crystal; space group; theory; result
barium bromoiodide; Pnma, no. 62; HSE06; "volume of the unit cell 455.0 Å³; number of atoms in the cell 12"
MgCd4S3Te2; R3m; MACE-MPA-0+D3(BJ) (machine-learned potential); "volume of the conventional unit cell (hexagonal axes) 862.5 Å³; number of atoms in the cell 30"
SrB6; Pm-3m; rev-vdW-DF2; "volume of the conventional unit cell 73.15 Å³; number of formula units Z 1"
Na2ScAsSe2S2; P2/m; r2SCAN; cell volume (Z = 1) 172.6 Å³
Ga2Gd4O; I4/mmm, no. 139; r2SCAN; "unit cell volume 335.0 Å³; number of formula units Z 2"
strontium nitride; C2/m, no. 12; PBEsol; cell volume V (Z = 6) 621.0 Å³
AgRhTi; C2/c, no. 15; r2SCAN+SOC; cell volume (12 atoms) 186.0 Å³
La2NiPdPt8; P6/mmm, no. 191; MACE-MPA-0 (machine-learned potential); "conventional cell volume 447.2 Å³; number of atoms in the cell 24; volume per atom 18.63 Å³"